CuMgBa2 in R3m, rhombohedral was studied in PBEsol, where its DOS near EF (about ±0.2 eV) equals 0.886 states/eV per atom, its Fermi-surface average of vF equals 3.469 10⁵ m/s, its G_Hill equals 4.12 GPa, its isotropic Young's modulus in the Voigt–Reuss–Hill (VRH) scheme equals 11.23 GPa, its elastic stiffness c11 equals 23.94 GPa and its elastic stiffness c12 equals 18.34 GPa.

Ni11SbGe4S16 in I-4m2 was studied in OFR2, where its DOS near EF (about ±0.4 eV) equals 0.752 states/eV per atom.

Rb2GeBr3Cl2I in P1, triclinic was studied in PBE0, where its 50th-percentile optical transition energy equals 7.777 eV.

Within r²SCAN+U, MoCrO4 in C2/c, monoclinic is found to have an effective mass of electrons of 1.90 m₀.

AuPt3La4 in Pmm2, orthorhombic was studied in HSE06, where its DOS near EF (about ±0.4 eV) equals 0.659 states/eV per atom.

Within r2SCAN, Hg3PF6 in P-31m, trigonal is found to have an energy width ΔE of the hyperbolic window of 3.69 eV and an average interband dielectric loss factor ε″ over the 800–2500 nm band of 0.38.

C32H32ClN4O4Ru2 in I-4, tetragonal was studied in r²SCAN+rVV10, where its electric field gradient Vzz at Cl equals 11.4 ×10²¹ V/m², its quadrupole asymmetry parameter for chlorine equals 0.00, its magnitude of e²qQ/h at the Cl site equals 22.6 MHz and its Cl NQR frequency ν_NQR (highest line) equals 11.3 MHz.

hercynite (Al2FeO4) was studied in B3LYP, where its formation energy per atom equals -2.90 eV/atom. Experiment gives it a formation enthalpy of -1947.7 kJ/mol (hercynite, 298 K).

Within HSE06, a vacancy–fluorine defect pair (Va_La–F_O) in A-type La2O3 (remark: F_O–v_La can rearrange into a lower defect; shallow levels aren't counted) is found to have a minimum stable charge of -4 e.

Within r2SCAN, GaIrHf in P-62m, hexagonal is found to have a mean-field critical temperature of 76 K, an asymptotic Curie temperature of 76 K and a magnon bandwidth W of 301 meV.

Within r2SCAN, CuGe2SiP4 in I-42m is found to have a Cu-3d N(EF) per eV per Cu atom of 0.081, a Ge-4s N(EF) per eV per Ge atom of 0.24, a Ge-4p N(EF) per eV per Ge atom of 0.27, a Si-3p N(EF) per eV per Si atom of 0.19 and a P-3p N(EF) per eV per P atom of 0.23.

ZrScSeS in R3m, rhombohedral was studied in r2SCAN, where its bulk modulus B equals 114 GPa.

Recoil-free γ-ray resonance absorption by europium-151 in In2NiEu in Cmcm, orthorhombic was studied in r2SCAN, where its isomer shift (IS) at the Eu site relative to EuF3 equals -8.1 mm/s, its quadrupolar coupling constant at the Eu nucleus equals 10.61 mm/s, its electric field gradient Vzz at Eu equals 8.44 ×10²¹ V/m² and its quadrupole asymmetry parameter for europium equals 0.58.

ZrMgTeO6 in P-31c, trigonal (absolute temperature 300 K) was studied in r2SCAN, where its 50% quantile of the κL-weighted phonon frequency distribution for a 100 nm grain size equals 97 cm^-1 and its 90% quantile of the κL-weighted phonon frequency distribution for a 100 nm grain size equals 310 cm^-1.

Al2InN3 in Cc, monoclinic was studied in HSE06, where its calculated energy gap equals 3.23 eV.

Ga4NiSc in Cmcm, orthorhombic was studied in r2SCAN, where its bulk modulus B equals 105 GPa.